* Zr7Ir3 [P63mc]: r²SCAN, intrinsic part, bands filled at 300 K r²SCAN intrinsic SHC for a spin current polarized along its flow direction 108 ħ/e S/cm, spin Hall conductivity (r2SCAN) -246 ħ/e S/cm
* Y3Ge4 [Cmcm]: r²SCAN, intrinsic part, bands filled at 300 K r²SCAN intrinsic SHC for a spin current polarized along its flow direction 31 ħ/e S/cm, spin Hall conductivity (r2SCAN) -42 ħ/e S/cm